Simulation summary

1. ordered Hf0.5Zr1.5Si (Fmm2): r2SCAN interband ε2 (0.5 eV) 42, interband ε2 (0.75 eV) 34, interband ε2 (1 eV) 32, interband ε2 (1.25 eV) 27, interband ε2 (1.5 eV) 22, interband ε2 (2 eV) 19
2. ordered Mg0.5Cd0.5S (P4/mmm): HSE06 lowest optical phonon at the zone centre (negative if imaginary) 82.72 cm⁻¹
3. Er2Pt (Pnma): r2SCAN mean interband ε2 from 800 to 2500 nm 28
4. GaHf4Se8 (R-3m): r2SCAN+rVV10 resistivity times mean free path along worst axis 477 ×10⁻¹⁶ Ω m²
5. IrAg2Zn8 (Immm): r2SCAN volume 15 Å³ per atom
6. KV4O10 (Cmcm): r2SCAN+U electrons per atom (filled shells, K 3p) 6.0, band centre from the Fermi level (filled shells, K 3p) -12.87 eV, electrons per atom (filled shells, V 3d) 2.9, band centre from the Fermi level (filled shells, V 3d) -5.04 eV, electrons per atom (filled shells, O 2p) 4.7, band centre from the Fermi level (filled shells, O 2p) -4.35 eV
7. cotunnite-type calcium hydride (Pnma), calculated at 300 K: r2SCAN median free path (heat carriers) 23 nm, median speed (heat carriers) 3.1 km/s, median lifetime (heat carriers) 7.6 ps
8. TiInBi (Ima2): r2SCAN magnetic moment 0.0 μB per atom
9. YbRhCu (Imma): r2SCAN volume 17 Å³ per atom
10. CaYIrRh3 (R3m), +3.6% shear, axes [0001] and [1-100]: LDA calculated band gap 0.0 eV
11. Rb2LaUTe4 (P2/m): r2SCAN+rVV10 magnetic moment 0.4 μB per atom
12. Sn4Zn4Te3Se5 (Cmm2): LDA (remark: doubtful: it includes the strain energy of another functional's geometry) energy of mixing from SnZnSe2 and SnZnTe2 in the Pmn21 structure 21.73 meV/atom
13. ZrCuSiAs-type LaZnAsO (P4/nmm): HSE06 with spin–orbit coupling undoped Seebeck coefficient (a, 600 K) -388 μV/K, undoped Seebeck coefficient (a, 900 K) -238 μV/K, undoped Seebeck coefficient (c, 600 K) -588 μV/K, undoped Seebeck coefficient (c, 900 K) -421 μV/K
14. Li2GdScNb20O32 (P1): HSE06 volume 13 Å³ per atom
15. Na2MgSiO4 (Pna21): r2SCAN electron density of states mass 0.46 m_e, effective density of conduction states at 300 K 7.8e+18 per cm³, distance to the next conduction band 1.55 eV, hole mass 13 m_e, hole density of states mass 21 m_e, effective density of valence states at 300 K 2.4e+21 per cm³
16. RhIr (I41/amd): r2SCAN plasma frequency 8.62 eV, rms Fermi velocity 6.19 ×10⁵ m/s, resistivity times mean free path 4.37 ×10⁻¹⁶ Ω m², lowest plasma frequency 7.92 eV, highest plasma frequency 8.95 eV, resistivity times mean free path along best axis 4.14 ×10⁻¹⁶ Ω m²
17. Pb8O5(PO4)2 (C2/m): r2SCAN+rVV10 formation energy -1.8 eV per atom
18. lithium scandate (P63/mmc): r2SCAN magnetic moment 0.0 μB per atom
19. Ba2ZnAs2(010) contacted by HfRu(110): r2SCAN+rVV10 with HSE06 band edges (remark: this method failed a lab check: a barrier's change between two metals on one substrate) electron barrier 0.0437 eV, hole barrier 1.07 eV
20. Ti3TaIr12 (P4/mmm): r2SCAN states at the Fermi level 0.55 per eV per atom
21. TiHfNbIr (F-43m): r2SCAN+SOC volume 17 Å³ per atom
22. MnPt (P4/mmm): LDA+SOC magnetic moment 0.0 μB per atom
23. Tl2In4Ga4Te19 (P-4), temperature: 600, carriers: electrons, doping: 19: r2SCAN longitudinal modulus, as AMSET was given it 38 GPa
24. TiAl3(001)/cubic GeTe(100) stack: r2SCAN+rVV10 (remark: this method failed a lab check: work of separation) work of separation 2.07 J/m²
25. glassy 62HfO2·38SiO2: r2SCAN+rVV10 (remark: a learned potential made the glass) density 6.75 g/cm³
26. IrPd2In4 (I4/mmm): r2SCAN mean interband ε2 from 800 to 2500 nm 14
27. Pd2CuAu2 (C2/m): r2SCAN interband ε2 (3 eV) 11, interband ε2 (5 eV) 5.2
28. SrAl2TiO6 (C2/c): r2SCAN electron effective mass 21.00 electron masses
29. CuAl3P2Se2 (P-4m2): r2SCAN density 3.60 g/cm³, energy above competing phases 6 meV/atom, cohesive energy 4.06 eV/atom
30. Eu3OsO7 (Cmcm): r2SCAN resistivity times mean free path along worst axis 306 ×10⁻¹⁶ Ω m², spin polarisation of current 92 %
31. ScNi2B2 (C2/c): PBEsol lowest optical phonon at the zone centre (negative if imaginary) 109.3 cm⁻¹, electron-phonon coupling constant λ 0.852, electrons' mean free path at 300 K 1.839 nm
32. Cs2Pr2PaS6 (C2/m): r2SCAN+rVV10 formation energy -2.1 eV per atom